Compound & Space group & Method & Mass per unit volume [g/cm³] & Energy relative to the most stable decomposition products [meV/atom] & Cohesive energy [eV atom⁻¹] & measured \\
\hline
monoclinic AgHgSI & P2/m & r2SCAN+rVV10 & 6.90 & -6 & 2.37 & AgHgSI (high-temperature orthorhombic): density = 6.7 g/cm³ (X-ray density) \\